DFT results

LaYNi4Sn2 in No. 187 by r2SCAN → electrons per atom (filled shells, Ni 3d) 8.9, band centre from the Fermi level (filled shells, Ni 3d) -1.77 eV, electrons per atom (filled shells, Sn 5s) 1.3, band centre from the Fermi level (filled shells, Sn 5s) -8.32 eV, electrons per atom (filled shells, Sn 5p) 3.1, band centre from the Fermi level (filled shells, Sn 5p) -3.22 eV
ZnIn2S4 in P2/m by r²SCAN+rVV10 → electrons per atom (filled shells, Zn 3d) 10, band centre from the valence band top (filled shells, Zn 3d) -5.85 eV, electrons per atom (filled shells, In 5s) 0.9, band centre from the valence band top (filled shells, In 5s) -6.13 eV, electrons per atom (filled shells, In 5p) 1.5, electrons per atom (filled shells, S 3p) 4.8
Ba3InGa3 in No. 12 by r2SCAN → electrons per atom (filled shells, Ga 4s) 1.3, band centre from the Fermi level (filled shells, Ga 4s) -5.89 eV, electrons per atom (filled shells, Ga 4p) 2.7, band centre from the Fermi level (filled shells, Ga 4p) -1.71 eV
La2AuSn8 in No. 123 by r2SCAN → electrons per atom (filled shells, La 5d) 2.3, band centre from the Fermi level (filled shells, La 5d) -2.90 eV, electrons per atom (filled shells, La 4f) 0.2, band centre from the Fermi level (filled shells, La 4f) -1.30 eV, electrons per atom (filled shells, Au 5d) 9.6, band centre from the Fermi level (filled shells, Au 5d) -5.35 eV
Hf8Ni21 in No. 2 by r2SCAN → electrons per atom (filled shells, Hf 5d) 3.2, band centre from the Fermi level (filled shells, Hf 5d) -2.95 eV, electrons per atom (filled shells, Ni 3d) 8.8, band centre from the Fermi level (filled shells, Ni 3d) -2.08 eV
Zr2Mo4In3C3 in No. 15 by r2SCAN → electrons per atom (filled shells, Zr 4d) 3.0, band centre from the Fermi level (filled shells, Zr 4d) -3.05 eV, electrons per atom (filled shells, Mo 4d) 5.1, band centre from the Fermi level (filled shells, Mo 4d) -3.13 eV, electrons per atom (filled shells, In 5s) 1.1, band centre from the Fermi level (filled shells, In 5s) -6.20 eV
LaCu4Ag in F-43m by r2SCAN → electrons per atom (filled shells, La 5d) 2.9, band centre from the Fermi level (filled shells, La 5d) -2.63 eV, electrons per atom (filled shells, La 4f) 0.2, band centre from the Fermi level (filled shells, La 4f) -2.42 eV, electrons per atom (filled shells, Cu 3d) 9.7, band centre from the Fermi level (filled shells, Cu 3d) -3.01 eV
C7H4ClFO in No. 14 by r²SCAN+rVV10 → electrons per atom (filled shells, C 2p) 2.7, band centre from the valence band top (filled shells, C 2p) -4.52 eV, electrons per atom (filled shells, H 1s) 0.7, band centre from the valence band top (filled shells, H 1s) -5.36 eV, electrons per atom (filled shells, O 2p) 4.5, band centre from the valence band top (filled shells, O 2p) -3.63 eV
CeMn4Al8 in I4/mmm by r2SCAN → electrons per atom (filled shells, Ce 5d) 2.8, band centre from the Fermi level (filled shells, Ce 5d) -2.59 eV, electrons per atom (filled shells, Ce 4f) 1.1, band centre from the Fermi level (filled shells, Ce 4f) -0.45 eV, electrons per atom (filled shells, Mn 3d) 5.8, band centre from the Fermi level (filled shells, Mn 3d) -2.50 eV
Sc2Pd5In in No. 55 by r2SCAN → electrons per atom (filled shells, Sc 3d) 1.7, band centre from the Fermi level (filled shells, Sc 3d) -3.42 eV, electrons per atom (filled shells, Pd 4d) 9.3, band centre from the Fermi level (filled shells, Pd 4d) -3.78 eV, electrons per atom (filled shells, In 5s) 1.1, band centre from the Fermi level (filled shells, In 5s) -6.88 eV
La2ScRhO6 in No. 14 by r2SCAN → electrons per atom (filled shells, La 5d) 1.1, band centre from the valence band top (filled shells, La 5d) -3.87 eV, electrons per atom (filled shells, La 4f) 0.2, band centre from the valence band top (filled shells, La 4f) -2.81 eV, electrons per atom (filled shells, Sc 3d) 1.2, band centre from the valence band top (filled shells, Sc 3d) -3.90 eV
Au4GaSb in No. 2 by r2SCAN → electrons per atom (filled shells, Sb 5s) 1.9, band centre from the Fermi level (filled shells, Sb 5s) -9.36 eV, electrons per atom (filled shells, Sb 5p) 3.4, band centre from the Fermi level (filled shells, Sb 5p) -3.97 eV
La6Co13Pb in No. 140 by r2SCAN → electrons per atom (filled shells, Pb 6s) 1.4, band centre from the Fermi level (filled shells, Pb 6s) -8.54 eV, electrons per atom (filled shells, Pb 6p) 3.0, band centre from the Fermi level (filled shells, Pb 6p) -1.67 eV
Na3GdI3Br3 in No. 146 by r²SCAN+rVV10 → electrons per atom (filled shells, Gd 5d) 1.7, electrons per atom (filled shells, Gd 4f) 7.1, band centre from the valence band top (filled shells, Gd 4f) -4.53 eV, electrons per atom (filled shells, I 5p) 5.5, band centre from the valence band top (filled shells, I 5p) -1.07 eV, electrons per atom (filled shells, Br 4p) 5.6
Y4CNS2 in P-3m1 by r2SCAN → electrons per atom (filled shells, Y 4d) 1.7, band centre from the Fermi level (filled shells, Y 4d) -3.25 eV, electrons per atom (filled shells, C 2p) 3.4, band centre from the Fermi level (filled shells, C 2p) -1.83 eV, electrons per atom (filled shells, N 2p) 4.2, band centre from the Fermi level (filled shells, N 2p) -3.76 eV
V(BF4)F in No. 15 by r²SCAN+U → electrons per atom (filled shells, V 3d) 3.4, band centre from the valence band top (filled shells, V 3d) -0.75 eV, electrons per atom (filled shells, B 2p) 0.8, band centre from the valence band top (filled shells, B 2p) -10.18 eV, electrons per atom (filled shells, F 2p) 5.6, band centre from the valence band top (filled shells, F 2p) -7.32 eV
La4RhAg3 in No. 123 by r2SCAN → electrons per atom (filled shells, Ag 4d) 9.7, band centre from the Fermi level (filled shells, Ag 4d) -5.10 eV
Rb2AmCl5 in No. 62 by r²SCAN+rVV10 → electrons per atom (filled shells, Rb 4p) 6.0, band centre from the valence band top (filled shells, Rb 4p) -9.41 eV, electrons per atom (filled shells, Am 6d) 1.8, electrons per atom (filled shells, Am 5f) 6.2, band centre from the valence band top (filled shells, Am 5f) -0.63 eV, electrons per atom (filled shells, Cl 3p) 5.5
Rb4Pu3HfS8 in No. 166 by r²SCAN+rVV10 → electrons per atom (filled shells, Rb 4p) 6.0, band centre from the Fermi level (filled shells, Rb 4p) -12.65 eV, electrons per atom (filled shells, Pu 6d) 1.9, electrons per atom (filled shells, Pu 5f) 5.4, band centre from the Fermi level (filled shells, Pu 5f) -0.99 eV, electrons per atom (filled shells, Hf 5d) 2.5
RhZr2Te4 in No. 12 by r²SCAN+rVV10 → electrons per atom (filled shells, Te 5p) 4.3, band centre from the Fermi level (filled shells, Te 5p) -3.73 eV
AlB2-type BaGa2 in No. 191 by r2SCAN → electrons per atom (filled shells, Ba 5p) 6.0, band centre from the Fermi level (filled shells, Ba 5p) -13.70 eV, electrons per atom (filled shells, Ga 4s) 1.2, band centre from the Fermi level (filled shells, Ga 4s) -6.21 eV, electrons per atom (filled shells, Ga 4p) 2.6, band centre from the Fermi level (filled shells, Ga 4p) -2.06 eV
C5H12MnN2O9 in No. 2 by r²SCAN+U+rVV10 → electrons per atom (filled shells, C 2p) 2.2, band centre from the valence band top (filled shells, C 2p) -5.87 eV, electrons per atom (filled shells, O 2p) 4.9, band centre from the valence band top (filled shells, O 2p) -4.55 eV
CaCuCrTe3 in No. 11 by r²SCAN+rVV10 → electrons per atom (filled shells, Te 5p) 4.8, band centre from the valence band top (filled shells, Te 5p) -3.32 eV
CuCoPtS4 in No. 74 by r2SCAN → electrons per atom (filled shells, Cu 3d) 9.7, band centre from the valence band top (filled shells, Cu 3d) -2.25 eV, electrons per atom (filled shells, Co 3d) 7.6, band centre from the valence band top (filled shells, Co 3d) -1.92 eV, electrons per atom (filled shells, Pt 5d) 8.2, band centre from the valence band top (filled shells, Pt 5d) -4.47 eV